Crystal & Symmetry & System & Method & Share of the lattice thermal conductivity that is tunnelling between modes at 300 K by the Boltzmann equation in a learned potential [%] & Share of the heat-carrying phonons' scattering that is by four-phonon collisions at 300 K by the Boltzmann equation in a learned potential [%] & Free path beyond which half of the heat is carried at 300 K by the Boltzmann equation in a learned potential [nm] \\
\hline
MgNb₂O₄ & Imm2 & temperature: 300 & Boltzmann equation in PET-MAD, on a structure that the potential relaxed and DFT didn't & 2 & 4 & 35.4 \\